DFT results

MACE-MPA-0 (machine-learned potential) run on BaPt2Au4 (I4/mmm) finished: conventional cell volume = 288.3 Å³, number of atoms in the cell = 14
PBEsol run on Co2ZnSn (Fm-3m, #225) finished: cell volume V (16 atoms) = 206.5 Å³
PET-OMat-S (machine-learned potential) run on In2AlGa3N2As4 (P1, #1) finished: unit cell volume = 246.2 Å³, number of formula units Z = 1
PET-OMat-S (machine-learned potential) run on PbFe2SnO6 (Fm-3m) finished: volume of the conventional unit cell (Z = 4) = 478.7 Å³
HSE06 run on Li3BiSe3S (Cm, #8) finished: unit-cell volume = 400.2 Å³, number of formula units Z = 2, volume per atom = 25.02 Å³
r2SCAN run on Nb8Pb (I4/mmm) finished: unit cell volume (Z = 2) = 337.6 Å³
r2SCAN+rVV10 run on La2InBr (R-3m, #166) finished: volume of the conventional unit cell (hexagonal axes, Z = 3) = 387.7 Å³, volume per atom = 32.31 Å³
r2SCAN+rVV10 run on TaMo5 (C2/m, #12) finished: cell volume V = 190.3 Å³, number of formula units Z = 2, volume per atom = 15.86 Å³
r2SCAN run on Ag2Nb4O11 (R-3c) finished: unit-cell volume (hexagonal axes) = 1237 Å³, number of formula units Z = 6
PBE run on AlCo (R-3m, #166) finished: cell volume (hexagonal axes) = 74.28 Å³, number of atoms in the cell = 6
PBE run on WTi3 (R-3m, #166) finished: unit cell volume (hexagonal axes) = 198.6 Å³, number of atoms in the cell = 12
mBEEF run on MoGe (Cmcm) finished: volume of the conventional unit cell = 119.7 Å³, number of formula units Z = 4
PET-OMat-S (machine-learned potential) run on ZrCo4Ge6 (I-42m, #121) finished: unit cell volume = 331.1 Å³, number of atoms in the cell = 22
HSE06+D3 run on Ca2PbCl6 (P-31c) finished: unit cell volume = 535.2 Å³, number of formula units Z = 2, volume per atom = 29.73 Å³
optB86b-vdW run on Bi3Se4 (R-3m) finished: unit cell volume (hexagonal axes) = 608.6 Å³, number of formula units Z = 3
HSE06 run on ZnMnFe4O8 (F-43m, #216) finished: volume of the conventional unit cell = 608.7 Å³, number of formula units Z = 4
r2SCAN+rVV10 run on SrCaAs2 (P-62m) finished: cell volume = 339.5 Å³, number of formula units Z = 3
rev-vdW-DF2 run on PaCF (C2/m, #12) finished: unit cell volume (12 atoms) = 169.8 Å³
r2SCAN+rVV10+SOC run on BaSrMg4In2Ga2 (Amm2, #38) finished: conventional cell volume = 531.7 Å³, number of formula units Z = 2, volume per atom = 26.58 Å³
MS2 run on geikielite (MgTiO3) (R-3) finished: volume of the conventional unit cell (hexagonal axes, 30 atoms) = 306.0 Å³, volume per atom = 10.20 Å³
r2SCAN+rVV10 run on CdGeBi2 (I-42d) finished: conventional cell volume (Z = 4) = 547.0 Å³
PBEsol run on HfSiC2 (R3m, #160) finished: unit cell volume (hexagonal axes, Z = 3) = 156.4 Å³, volume per atom = 13.03 Å³
r2SCAN run on Hf2Au (I4/mmm, #139) finished: unit cell volume = 121.8 Å³, number of atoms in the cell = 6, volume per atom = 20.30 Å³
HSE06 run on delafossite AgAlO2 (R-3m, #166) finished: volume of the conventional unit cell (hexagonal axes) = 132.4 Å³, number of atoms in the cell = 12